We ran r²SCAN on orthorhombic Sc2Fe2Al (#71) and found that its energy above hull (E_hull) is 133 meV atom⁻¹, its cohesive energy is 4.35 eV atom⁻¹, its density of states at the Fermi energy is 0.65 per eV per atom, its band value of the electronic specific heat coefficient is 7.70 mJ/(mol K²) and its crystal density is 4.48 g/cc.
We ran r²SCAN on tetragonal Sr2Pt3CuGe4 (#115) and found that its energy above hull (E_hull) is 6 meV atom⁻¹, its cohesive energy is 4.74 eV atom⁻¹, its density of states at the Fermi energy is 0.41 per eV per atom, its band value of the electronic specific heat coefficient is 9.7 mJ/(mol K²), its crystal density is 9.51 g/cc and its DFT+SOC formation energy is -0.726 eV atom⁻¹.